Within r2SCAN+rVV10, Na3LiPa2Se6 (C2/m, no. 12) is found to have a calculated electronic band gap of 0.85 eV. Within HSE06, Sr2Pd2Sn (C2/c) is found to have a calculated electronic band gap of 0.00 eV. Ba5Al2S8 (Cmce) was studied in HSE06, where its calculated electronic band gap equals 3.65 eV. Within HSE06, ZnVO3F (P2_1/m, no. 11) is found to have a calculated electronic band gap of 4.04 eV. Within evGW0@PBEsol, Ga3BP4 (Amm2, no. 38) is found to have a calculated electronic band gap of 1.56 eV. In experiments on La2SiO5 (P21/c), the optical gap is 4.94 eV (undoped, indirect-allowed Tauc plot, diffuse reflectance). Within r²SCAN, monoclinic lanthanum oxyorthosilicate is found to have a calculated electronic band gap of 5.10 eV. tetragonal barium tungstate ((100) plane strained biaxially by -1%) was studied in TASK, where its calculated electronic band gap equals 5.88 eV. C8H8OS2 (P2_1, no. 4) was studied in HSE06, where its calculated electronic band gap equals 4.50 eV.